DFT results

C$_{11}$H$_9$CeN$_2$O$_7$ [P$\bar{1}$] / r2SCAN+rVV10 / unit cell volume: 630.6 Å³ / number of formula units Z: 2
InTaS$_2$ [P$\bar{6}$m2] / r2SCAN+rVV10 / volume of the unit cell: 81.96 Å³ / number of formula units Z: 1 / volume per atom: 20.49 Å³